r2SCAN+rVV10 gives K5AtCl4 in R-3m an electrons per atom (filled shells, K 3p) of 6.0, a band centre from the valence band top (filled shells, K 3p) of -13.13 eV, an electrons per atom (filled shells, At 6p) of 5.7, a band centre from the valence band top (filled shells, At 6p) of -1.04 eV, an electrons per atom (filled shells, Cl 3p) of 5.8 and a band centre from the valence band top (filled shells, Cl 3p) of -2.71 eV.
r2SCAN meta-GGA gives NaCl-type scandium monosulphide a mean linear thermal expansion (100 K) of 7.1 ppm/K, a mean linear thermal expansion (200 K) of 11.6 ppm/K, a mean linear thermal expansion (300 K) of 13.1 ppm/K, a mean linear thermal expansion (400 K) of 13.7 ppm/K, a mean linear thermal expansion (500 K) of 14.1 ppm/K and a mean linear thermal expansion (700 K) of 14.4 ppm/K.
r2SCAN+U predicts that CuMnIrO6 in C2/c has a shear modulus of 69.1 GPa, a Young's modulus of 179 GPa, a Poisson ratio of 0.29, a density of 7.41 g/cm³, a hydrostatic bulk modulus of 136 GPa and a universal anisotropy index of 1.2.
HSE06 hybrid DFT gives MgCu2SiS4 in Pmn21 (-0.5% biaxial strain in the (001) plane) a theoretical smallest direct gap of 3.127 eV. When unstrained MgCu2SiS4 (orthorhombic, Pmn21) is measured, the band gap is 3.2 eV.
r2SCAN meta-GGA predicts that La2CuZnO6 (lanthanum copper zinc oxide) in R-3 has a Poisson ratio of 0.36, a density of 7.12 g/cm³ and a hydrostatic bulk modulus of 165 GPa.
r2SCAN+U gives NiTi3V2(PO4)6 in R3 an electrons per atom (filled shells, Ni 3d) of 8.2, a band centre from the valence band top (filled shells, Ni 3d) of -3.47 eV, an electrons per atom (filled shells, Ti 3d) of 1.9, a band centre from the valence band top (filled shells, Ti 3d) of -6.16 eV, an electrons per atom (filled shells, V 3d) of 3.4 and a band centre from the valence band top (filled shells, V 3d) of -0.84 eV.
r2SCAN meta-GGA predicts that YOsGeSi in P21/m has a states at the Fermi level of 0.31 per eV per atom.
r2SCAN meta-GGA predicts that Li2TlAsI6 in R-3 (uniaxial [0001] strain of +2%) (remark: without LO-TO splitting) has a highest zone-center phonon frequency of 237 cm-1.
r2SCAN meta-GGA gives TmNiGe2 (thulium nickel germanide) in Cmcm a mean interband ε2 from 800 to 2500 nm of 29.
r2SCAN meta-GGA predicts that the (123) facet of MgFe2AlN4 (magnesium iron aluminum nitride) in I-4 has a surface energy of 1.78 J/m2.
r2SCAN meta-GGA predicts that Nb6MoPt in Pm-3 has an interband ε2 (0.5 eV) of 103, an interband ε2 (0.75 eV) of 76, an interband ε2 (1 eV) of 71, an interband ε2 (1.25 eV) of 60, an interband ε2 (1.5 eV) of 42 and an interband ε2 (2 eV) of 34.
HSE06 hybrid DFT predicts that a disordered solid solution of ZnCdS (10.9% Zn) in F-43m has a theoretical band gap of 2.19 eV.